## AgNiTi₄ in P4/mmm, no. 123
r2SCAN meta-GGA results
distance to the convex hull: 0.0 meV/atom
E_coh per atom: 4.54 eV per atom
density of states at the Fermi level: 0.68 per eV per atom
bare electronic specific heat coefficient γ: 9.60 mJ/(mol K²)
calculated density: 6.27 g/cm³